Calculated properties

[DFT-r2SCAN] GeIrRhTi in I-4m2, Ir-193 Mossbauer data: Ir isomer shift δ (vs. Ir metal) = -0.03 mm/s
[DFT-r2SCAN] AlIr2SbTa2 in I-42d, Ir-193 Mossbauer data: Ir isomer shift δ (vs. Ir metal) = 1.57 mm/s
[DFT-r2SCAN] CoIrLa2Mg4 in Amm2, Ir-193 Mossbauer data: Ir isomer shift δ (vs. Ir metal) = 1.82 mm/s
[DFT-r2SCAN] IrLa2Pt in Amm2, Ir-193 Mossbauer data: Ir isomer shift δ (vs. Ir metal) = 2.28 mm/s
[DFT-r2SCAN] CoIr2Ni3 in Fddd, Ir-193 Mossbauer data: Ir isomer shift δ (vs. Ir metal) = 0.78 mm/s
[DFT-r2SCAN] Fe2IrB in Cmcm, 193Ir Mössbauer spectrum: Ir isomer shift δ (vs. Ir metal) = -0.01 mm/s
[DFT-r2SCAN] IrMg2 in I4/mmm, Ir-193 Mossbauer data: Ir isomer shift δ (vs. Ir metal) = -0.26 mm/s
[DFT-r2SCAN] AlIrRhSc in F-43m, Ir-193 Mossbauer data: Ir isomer shift δ (vs. Ir metal) = 0.10 mm/s, iridium quadrupole splitting Δ = 0.00 mm/s
[DFT-r2SCAN] IrMoNi2 in Pnma, Ir-193 Mossbauer data: Ir isomer shift δ (vs. Ir metal) = 1.26 mm/s
[DFT-r2SCAN] Ir2Mg2PdZn5 in P4/mbm, Ir-193 Mossbauer data: Ir isomer shift δ (vs. Ir metal) = 0.01 mm/s